Calculated properties

- hexagonal La3HfBi5 intermetallic [P6_3/mcm]: r2SCAN+rVV10 La 5d PDOS per atom integrated over occupied states 2.1, La 4f PDOS per atom integrated over occupied states 0.2, lanthanum 4f band centre (filled states only, Fermi level at zero) -1.38 eV, Hf 5d PDOS per atom integrated over occupied states 3.0, hafnium 5d band centre (filled states only, Fermi level at zero) -2.23 eV, Bi 6s PDOS per atom integrated over occupied states 1.6
- monoclinic Zr4Fe2Pt2SbAs3 [C2], -1.5% biaxial strain in the (100) plane: r²SCAN maximum distance from As to its first-shell neighbors 3.231 Å, εzz (z normal to the (100) plane) 1.347 %
- MgPSe3/SnS van der Waals heterostructure: HSE06 with r2SCAN's spin-orbit shift calculated band gap of SnS 2.126 eV, calculated band gap of MgPSe3 3.039 eV
- HgAl2S4 [I-4], holes: HSE06 with spin–orbit coupling peak relaxation-time-normalized power factor at room temperature 37 ×10¹⁰ W/(m K² s), peak relaxation-time-normalized power factor at 600 K 44 ×10¹⁰ W/(m K² s), peak relaxation-time-normalized power factor at 900 K 44 ×10¹⁰ W/(m K² s)
- monoclinic Ga2TeSe2 [Cc]: r2SCAN+rVV10 hole effective mass at 10 degrees from the crystallographic c direction 0.32 mₑ, hole effective mass at 10° from the a* axis 1.4 mₑ, effective hole mass parallel to b 2.2 mₑ
- Ti3BO [Pnma], (031) surface: PBEsol workfunction 4.00 eV
- orthorhombic Rb2Zn3S4 (rubidium zinc sulfide) [Ibam], electrons in the conduction band: HSE06 with spin–orbit coupling peak relaxation-time-normalized power factor at room temperature 2.1 ×10¹⁰ W/(m K² s), peak relaxation-time-normalized power factor at 600 K 5.8 ×10¹⁰ W/(m K² s), peak relaxation-time-normalized power factor at 900 K 11 ×10¹⁰ W/(m K² s)
- MoSi2(001) on top of B6P(10-11): r2SCAN+rVV10 shortest nearest-neighbour distance across the interface 2.00 Å, interfacial dipole -1.22 eV
- KRhHfS3 [P21/m]: HSE06 calculated electronic band gap 0.00 eV
- monoclinic Au5In2Sn2 intermetallic [C2/m]: r²SCAN dNN(Au–Sn) 2.78 Å, dNN(Au–In) 2.80 Å, dNN(Au–Au) 2.81 Å
- orthorhombic GdGaO3 (gadolinium gallium oxide) [Pnma]: r²SCAN net spin moment 0.00 μB per atom
- K2Fe(AsO4)2 [P-3]: r2SCAN+U mean combined spin moment of each Fe atom and the polarization it induces 4 Bohr magnetons